crystal & symmetry & theory & remark & total magnetic moment per formula unit [μ_B] \\
\hline
GaV2O5 & Cc & r²SCAN+U & - & 3.00 \\
CaMg(AsO4)F & C2/c & r²SCANh & - & 0.00 \\
monoclinic CaTh$_4$N$_4$ & P2/m & r2SCAN & the magnetic order is undecided & 0.50 \\
triclinic Li$_3$Co$_2$O$_5$ & P-1 & r²SCAN+U & - & 1.0 \\
monoclinic La$_4$N$_2$Se$_3$ & C2/c & r²SCAN+rVV10 & - & 0.00 \\
MoI2 & Cmce & HSEsol & - & 0.00 \\
tetragonal Cu$_2$Ru$_2$O$_5$ & P4/mmm & r2SCAN & - & 0.00 \\
orthorhombic Ba$_2$SrMn$_5$ & Ama2 & PBE & - & 0.00 \\
Sc5SbS4 & Immm & r2SCAN & - & 0.00 \\
TiAgF6 & P-1 & HISS & other calculations of this phase find no net moment & 1.00 \\
rhombohedral PtNi$_3$ & R-3m & HSE12 & - & 3.62 \\
orthorhombic CoScVO$_4$ & Imma & r²SCAN+U & - & 1.00 \\
tetragonal EuY$_2$S$_4$ & I-42d & r2SCAN & the magnetic order is undecided & 7.0 \\
YPt5Bi & R-3m & r2SCAN & - & 0.00 \\
MoSSe$_3$V & P3m1 & optB88-vdW & another spin order may be lower & 0.91 \\
trigonal TlRuCrO$_6$ & P-31c & HSE06 & doubtful; another spin order may be lower & 1.00 \\
B$_5$CuS$_4$ & I$\bar{4}$ & r2SCAN & - & 0.00 \\
cubic Hf$_6$Ni$_7$Ga$_{16}$ & Fm-3m & r2SCAN & - & 0.00 \\
monoclinic Gd$_3$(BO$_3$)$_2$F$_3$ & C2/c & r2SCAN & the magnetic order is undecided & 7.0 \\
hexagonal SrAuP & P6$_3$/mmc & r²SCAN+rVV10 & - & 0.00 \\
CoAg & P-6m2 & PBEsol & another spin order may be lower & 1.70 \\
Mg3VO4 & P63/mmc & r2SCAN & - & 0.00 \\
monoclinic Sr$_2$CuN$_2$O$_8$ & C2/m & optPBE-vdW & another spin order may be lower & 1.00 \\
tetragonal Re$_3$Al$_2$ & I4/mmm & r2SCAN & - & 0.76 \\
tetragonal Ag$_2$GaBSe$_4$ & I-4 & r2SCAN & - & 0.00 \\
orthorhombic PbSnF$_8$ & Cmmm & optB86b-vdW & - & 0.00 \\
trigonal KNaPbCl$_6$ & P-31c & r²SCAN+rVV10 & - & 0.00 \\
cubic Ti$_2$Co$_3$CuIn$_2$ & Pn-3m & r2SCAN & - & 0.00 \\
monoclinic HfVSe$_4$ & P2/m & PBEsol & - & 1.15 \\
tetragonal ScRuCo$_2$C & P4/mmm & PBEsol+SOC & other calculations of this phase find no net moment & 0.96 \\
W4Sb2Se11 & P1 & r²SCAN+rVV10 & - & 0.00 \\
LiNbO3-type MnTiO$_3$ & - & r²SCAN+U+rVV10 & - & 0.00 \\